Simulation summary

crystal; symmetry; system; method; result; experimental value
SrFe2Al9; P6/mmm; -; r²SCAN; "energy above the convex hull 0.0 meV atom⁻¹; energy of cohesion 3.87 eV atom⁻¹; electronic density of states at the Fermi level N(EF) 0.39 per eV per atom; unrenormalized Sommerfeld coefficient γ0 11.0 mJ/(mol K²); D_calc 3.46 g/cm³"; -
AuAsTe; Ima2; -; r2SCAN+rVV10; "energy above the convex hull 74 meV atom⁻¹; energy of cohesion 3.11 eV atom⁻¹; electronic density of states at the Fermi level N(EF) 0.31 per eV per atom; unrenormalized Sommerfeld coefficient γ0 2.19 mJ/(mol K²); D_calc 8.64 g/cm³; spin-orbit-corrected formation energy per atom 0.017 eV atom⁻¹"; -
ScHfB4; P6/mmm; -; r²SCAN; "energy above the convex hull 5 meV atom⁻¹; energy of cohesion 6.86 eV atom⁻¹; electronic density of states at the Fermi level N(EF) 0.21 per eV per atom; unrenormalized Sommerfeld coefficient γ0 3.00 mJ/(mol K²); D_calc 7.41 g/cm³; spin-orbit-corrected formation energy per atom -0.997 eV atom⁻¹"; -
Pt2Si; Fm-3m; -; r²SCAN; "lowest zone-center optical phonon frequency (negative if imaginary) 162.6 cm-1; isotropically averaged linear thermal expansion coefficient (TEC) at room temperature 8.088 10⁻⁶/K; average Grüneisen parameter at room temperature 2.259; constant-pressure heat capacity at room temperature 70.68 J/(mol K); third-law entropy at 298.15 K 98.28 J/(mol K)"; -
VPt7; Fm-3m; at 4 GPa; PBEsol+DMFT; electronic specific-heat coefficient γ 45.680 mJ/(mol K²); -
NASICON-type NaZr2(PO4)3; -; -; r²SCAN; "vibrational entropy S_vib at T = 50 K 25 J/(mol K); vibrational entropy S_vib at T = 100 K 90 J/(mol K); vibrational entropy S_vib at T = 200 K 218 J/(mol K); vibrational entropy S_vib at T = 298 K 324 J/(mol K); vibrational entropy S_vib at T = 600 K 567 J/(mol K); vibrational entropy S_vib at T = 1000 K 776 J/(mol K)"; -
Pd2NiSi4; C2/m; -; PBEsol+DMFT; electronic specific-heat coefficient γ 5.551 mJ/(mol K²); -
Fe3Pt; R-3m; -; r²SCAN; "energy above the convex hull 60 meV atom⁻¹; energy of cohesion 5.07 eV atom⁻¹; electronic density of states at the Fermi level N(EF) 0.51 per eV per atom; unrenormalized Sommerfeld coefficient γ0 4.80 mJ/(mol K²); D_calc 11.52 g/cm³; spin-orbit-corrected formation energy per atom -0.145 eV atom⁻¹"; -
TiPt2; -; slab model of the (010) surface, about 8 Å thick, with Ag for the outermost Pt; PBEsol+DMFT; electronic specific-heat coefficient γ 9.543 mJ/(mol K²); -
HfMoZr4N6; Pm; -; PBEsol+DMFT; electronic specific-heat coefficient γ 9.60 mJ/(mol K²); -
AlTiSiN; P63mc; -; PBEsol+DMFT; electronic specific-heat coefficient γ 6.568 mJ/(mol K²); -
Ti6Sn2N; P-3m1; -; r²SCAN; "energy above the convex hull 0.0 meV atom⁻¹; energy of cohesion 5.15 eV atom⁻¹; electronic density of states at the Fermi level N(EF) 0.66 per eV per atom; unrenormalized Sommerfeld coefficient γ0 13.95 mJ/(mol K²); D_calc 6.15 g/cm³; spin-orbit-corrected formation energy per atom -0.767 eV atom⁻¹"; -
AuSn with Ag on 3 of 10 Au sites; -; -; r²SCAN; "volume change relative to the constituent elements 2.44 %; formation energy (E_form) -0.140 eV/atom; energy relative to competing phases 0.015 eV/atom"; -
NaNiMnTe3; P21/m; -; r²SCAN; "energy above the convex hull 102 meV atom⁻¹; energy of cohesion 3.12 eV atom⁻¹; electronic density of states at the Fermi level N(EF) 0.42 per eV per atom; unrenormalized Sommerfeld coefficient γ0 6.00 mJ/(mol K²); D_calc 5.53 g/cm³; spin-orbit-corrected formation energy per atom -0.489 eV atom⁻¹"; -
NiRu3Sb8; P2/m; -; r²SCAN; "energy above the convex hull 25 meV atom⁻¹; energy of cohesion 3.90 eV atom⁻¹; electronic density of states at the Fermi level N(EF) 0.27 per eV per atom; unrenormalized Sommerfeld coefficient γ0 7.7 mJ/(mol K²); D_calc 8.62 g/cm³; spin-orbit-corrected formation energy per atom -0.238 eV atom⁻¹"; -
V4MoS8; P63/mmc; -; r²SCAN; "energy above the convex hull 128 meV atom⁻¹; energy of cohesion 4.74 eV atom⁻¹; electronic density of states at the Fermi level N(EF) 0.07 per eV per atom; unrenormalized Sommerfeld coefficient γ0 2.1 mJ/(mol K²); D_calc 4.28 g/cm³"; -
Y2Ir3Si; P63/mmc; -; r²SCAN; "energy above the convex hull 31 meV atom⁻¹; energy of cohesion 6.71 eV atom⁻¹; electronic density of states at the Fermi level N(EF) 0.56 per eV per atom; unrenormalized Sommerfeld coefficient γ0 7.86 mJ/(mol K²); D_calc 12.5 g/cm³; spin-orbit-corrected formation energy per atom -0.989 eV atom⁻¹"; -
TiCu5Au6; Immm; -; r²SCAN; "energy above the convex hull 45 meV atom⁻¹; energy of cohesion 3.84 eV atom⁻¹; electronic density of states at the Fermi level N(EF) 0.40 per eV per atom; unrenormalized Sommerfeld coefficient γ0 11.3 mJ/(mol K²); D_calc 14.38 g/cm³; spin-orbit-corrected formation energy per atom -0.134 eV atom⁻¹"; -
HfVCo; Imma; -; a learned potential, quasi-harmonic to first order, at constant pressure, without any electrons' part, on a structure that the potential relaxed and DFT didn't; Cp at room temperature (MLIP) 70.8 J/(mol K); -
fcc Co; -; -3% uniaxial strain along [001]; PBEsol+DMFT; electronic specific-heat coefficient γ 11.74 mJ/(mol K²); unstrained Co (hex, P63/mmc): Sommerfeld coefficient 4.7 mJ/(mol K²)
VMoS2Se2; P-6m2; -; PBEsol+DMFT; electronic specific-heat coefficient γ 14.478 mJ/(mol K²); -
BaSr8Ca4; I4/m; -; r²SCAN; "energy above the convex hull 18 meV atom⁻¹; energy of cohesion 1.90 eV atom⁻¹; electronic density of states at the Fermi level N(EF) 0.44 per eV per atom; unrenormalized Sommerfeld coefficient γ0 13.5 mJ/(mol K²); D_calc 2.42 g/cm³"; -
NiPt3; Pmmm; on the lattice of NiCu3; PBEsol+DMFT; electronic specific-heat coefficient γ 11.964 mJ/(mol K²); -
Rb3CaPu2S6; C2/m; -; r2SCAN+rVV10; "energy above the convex hull 0.0 meV atom⁻¹; energy of cohesion 4.48 eV atom⁻¹; electronic density of states at the Fermi level N(EF) 0.52 per eV per atom; unrenormalized Sommerfeld coefficient γ0 14.6 mJ/(mol K²); D_calc 4.86 g/cm³; spin-orbit-corrected formation energy per atom -1.941 eV atom⁻¹"; -